According to DFT-r2SCAN, Ba3Au3Zn8 (space group Immm) has a states at Fermi level with spin-orbit coupling of 0.44 per eV per atom.
According to DFT-r2SCAN, SrMg4Pt2 intermetallic (space group P42/mnm) has a states at Fermi level with spin-orbit coupling of 0.42 per eV per atom.
At the DFT-r2SCAN level, La2Au6Ga (space group P-3m1) shows a states at Fermi level with spin-orbit coupling of 0.41 per eV per atom.
At the r2SCAN+rVV10 level, BaIn3Bi2 intermetallic (space group C2/m) shows a states at Fermi level with spin-orbit coupling of 0.42 per eV per atom.
According to r2SCAN+rVV10, La6BiAs2P3 (space group C2/m) has a states at Fermi level with spin-orbit coupling of 0.08 per eV per atom.
At the DFT-r2SCAN level, Ba2Au3Ga6 intermetallic (space group P-62m) shows a states at Fermi level with spin-orbit coupling of 0.47 per eV per atom.
According to DFT-r2SCAN, the yttrium scandium tin carbide YSc2SnC (space group P4/mmm) has a states at Fermi level with spin-orbit coupling of 0.50 per eV per atom.
According to r2SCAN+rVV10, the thallium chromium plutonium selenide Tl3Cr2PuSe6 (space group C2/m) has a states at Fermi level with spin-orbit coupling of 0.36 per eV per atom.
According to DFT-r2SCAN, the lithium plutonium fluoride LiPu2F8 (space group C2/m) has a states at Fermi level with spin-orbit coupling of 1.07 per eV per atom.
At the DFT-r2SCAN level, Hf2FeZn intermetallic (space group P4/mmm) shows a states at Fermi level with spin-orbit coupling of 0.53 per eV per atom and a cohesive energy with spin-orbit coupling of 4.70 eV/atom.
At the DFT-r2SCAN level, ScMn2Sn2 intermetallic (space group I4/mmm) shows a states at Fermi level with spin-orbit coupling of 0.47 per eV per atom.
According to r2SCAN+rVV10, Ag2ZnSnTe2S2 (space group Fmm2) has a states at Fermi level with spin-orbit coupling of 0.05 per eV per atom.
According to DFT-r2SCAN, the cesium copper telluride Cs3Cu20Te13 (space group Fm-3) has a states at Fermi level with spin-orbit coupling of 0.21 per eV per atom.
At the DFT-r2SCAN level, the titanium gold antimonide Ti6AuSb (space group Pm-3) shows a states at Fermi level with spin-orbit coupling of 0.71 per eV per atom.
At the DFT-r2SCAN level, the lanthanum iridium tin germanide La2Ir4Sn3Ge (space group P-4m2) shows a states at Fermi level with spin-orbit coupling of 0.55 per eV per atom.
At the r2SCAN+rVV10 level, the chromium molybdenum telluride CrMoTe4 (space group P1) shows a states at Fermi level with spin-orbit coupling of 0.38 per eV per atom.